Simulation summary

When a neutral Mo-on-Ir antisite (site 1 of 2) in Mo3RuIrPt in Amm2 (36-atom cell) is calculated with N12, the electronic density of states near the Fermi level (within about 0.4 eV) is 0.841 states/eV per atom.
When Ba2BiZnO6 in Fm-3m is calculated with HSE06, the computed single-spin-channel band gap is 1.63 eV.
We ran r2SCAN+rVV10 on C₁₂H₁₀Cu₂N₄O₈ in P2₁/c and found that its K/μ is 1.90, its longitudinal sound velocity v_L is 3.66 km/s, its transverse wave speed c_T is 2.04 km/s, its Debye-averaged speed of sound is 2.27 km/s, its Debye characteristic temperature is 318 K and its glass limit of κ_lat is 0.95 W m⁻¹ K⁻¹.
We ran r²SCAN on Ti4NiBi2 in I4/mcm and found that its G-modulus is 53 GPa.
We ran r2SCAN+rVV10 with HSE06 band edges on In-site Fe in CuPt-ordered InAs₀.₅P₀.₅ in R3m (Wyckoff position 3a (0, 0, 0.5)) and found that its acceptor ionization energy (0/−) is 0.64 eV and its (0/−) level's depth below the conduction band minimum is 0.19 eV.
We ran LDA on AuBiO4 in I-4 and found that its V/N is 14.9 A^3/atom.
We ran r2SCAN with HSE06 band edges on a LaRh₂ contact to GaN(101̄0) (remark: this method failed its lab check) and found that its E_c − E_F at the interface is 1.32 eV and its E_F − E_v at the interface is 1.84 eV.
We ran r2SCAN+SOC on electron carriers in KNbS₂ in P6₃/mmc (remark: The undoped crystal's own electrons and holes change the coefficient by 10 μV/K or more up to 10¹⁸ per cm³ at 900 K, and the second set's often at heavier doping and lower temperature too. Those values hang on the gap, and on giving electrons and holes the same relaxation time. r2SCAN usually makes a gap too narrow. HSE06 gives these bands a gap of 1.29 eV) and found that its max. power factor/τ (T = 600 K) is 69 ×10¹⁰ W/(m K² s) and its max. power factor/τ (T = 900 K) is 90 ×10¹⁰ W/(m K² s).
When brownmillerite-type Sr₂In₂O₅ is calculated with r²SCAN, the net magnetization is 0.00 μB/atom.
When Rb₂GeBr₃Cl₂I in P1 (Cm-type order, 40% pairs of dissimilar atoms) is calculated with PBE0, the energy at which optical absorption first reaches 10 per micrometre is 3.157 eV, the optical reflectance for 589 nm light is 12.29 %, the optical constant n at 589 nm is 2.080, the k at 589 nm is 0.006, the optical constant n at 193 nm is 2.647 and the k at 193 nm is 0.262.
When Sn₂MoTe₅ in P1̄ is calculated with r2SCAN+rVV10, the V/N is 31.6 A^3/atom.
We ran r²SCAN on ordered PtSe₀.₂₅S₀.₇₅ in P4̄m2 (evaluated at temperature T = 300 K) and found that its lattice thermal conductivity along the a axis is 50 W m⁻¹ K⁻¹, its κ_L along b is 50 W m⁻¹ K⁻¹ and its lattice thermal conductivity κ_l in the c direction is 36 W m⁻¹ K⁻¹.